First-principles data

According to r2SCAN+rVV10, ThCaCs₂Te₄ (space group P2/m) has an energy above hull of 0.0 meV/atom, a cohesive energy of 4.11 eV/atom, a density of 5.30 g/cm³ and a formation energy with spin-orbit coupling of -1.586 eV/atom.
At the r2SCAN+U+rVV10 level, C₁₂H₂₄Cl₂N₄NiO₁₈Sr₂ (space group P1̄) shows an energy above hull of 127 meV/atom and a density of 2.13 g/cm³.